Simulation summary

At the MACE-MPA-0 (machine-learned potential) level, CLiNiRh2 [P4/mmm, no. 123] shows a unit-cell volume (5 atoms) of 60.50 Å³.
According to GFN1-xTB (tight binding), AlP [P-6m2, no. 187] has a unit-cell volume (Z = 1) of 36.34 Å³.
At the HSE06 hybrid DFT level, FeSc [Pm-3m, no. 221] (remark: doubtful) shows a unit-cell volume of 35.91 Å³ and a number of atoms in the cell of 2.
According to HSE06 hybrid DFT, ZrSe2 [P21/m] has a unit-cell volume of 139.7 Å³ and a number of formula units Z of 2.
According to HSE06 hybrid DFT, Lu3TaV7SiO24 [P1] has a unit-cell volume (Z = 1) of 421.2 Å³ and a volume per atom of 11.70 Å³.
According to GGA-PBEsol, AlNbPd2 [P63/mmc, no. 194] has a unit-cell volume (8 atoms) of 126.8 Å³.
At the CHGNet 0.3.0 (machine-learned potential) level, BiLaO6V2 [R32, no. 155] shows a unit-cell volume (hexagonal axes, 30 atoms) of 376.8 Å³.
At the r2SCAN meta-GGA level, Bi2Cs3Na3 [P3m1, no. 156] shows a unit-cell volume (8 atoms) of 366.9 Å³.
According to r2SCAN meta-GGA, Ag2LaMg3 [P6/mmm, no. 191] has a unit-cell volume (18 atoms) of 418.9 Å³.
According to PET-OMat-S (machine-learned potential), YCoO3 [Pnma] has a unit-cell volume (20 atoms) of 209.7 Å³ and a volume per atom of 10.49 Å³.
According to PET-OMat-S (machine-learned potential), Fe2SiGe [P21] has a unit-cell volume (8 atoms) of 94.23 Å³ and a volume per atom of 11.78 Å³.
At the PET-MAD-S 1.6 (machine-learned potential) level, PbSeSnTe [P4/mmm, no. 123] shows a unit-cell volume (Z = 1) of 125.7 Å³.
According to r2SCAN+rVV10, F6LiSb [R-3, no. 148] has a unit-cell volume (hexagonal axes, 24 atoms) of 289.0 Å³.
According to HISS, SiTaTi [P4/nmm, no. 129] has a unit-cell volume (6 atoms) of 97.70 Å³.
According to PET-OMAD-S (machine-learned potential), Ruddlesden–Popper O7Sr3V2 has a unit-cell volume of 289.3 Å³ and a number of formula units Z of 2.
According to MACE-MPA-0+D3(BJ) (machine-learned potential), Al2PSb [R3m, no. 160] has a unit-cell volume (hexagonal axes) of 577.3 Å³ and a number of formula units Z of 6.
At the HSE12s level, LaSiZn [P63/mmc, no. 194] shows a unit-cell volume of 136.3 Å³ and a number of atoms in the cell of 6.
At the r2SCAN meta-GGA level, MgHgS2 [R-3m] shows a unit-cell volume (hexagonal axes) of 289.0 Å³ and a number of atoms in the cell of 12.
According to GGA-PBEsol, GaSSc2 [C2/m, no. 12] has a unit-cell volume (Z = 2) of 148.3 Å³.
According to r2SCAN+rVV10, S6SeSi2Sn4Te [P1, no. 1] has a unit-cell volume of 365.7 Å³ and a number of formula units Z of 1.
At the GGA-PBEsol level, Ba3In2Zn [P4/mmm, no. 123] shows a unit-cell volume of 208.7 Å³, a number of formula units Z of 1 and a volume per atom of 34.79 Å³.
At the rVV10 level, AsNO [Cc, no. 9] shows a unit-cell volume of 184.0 Å³ and a number of formula units Z of 4.
According to r2SCAN meta-GGA, HfMn3PdRh3 [R-3m, no. 166] has a unit-cell volume (hexagonal axes) of 361.9 Å³ and a number of atoms in the cell of 24.
At the r2SCAN meta-GGA level, O6PdSr4 [R-3c, no. 167] shows a unit-cell volume (hexagonal axes) of 974.2 Å³ and a number of atoms in the cell of 66.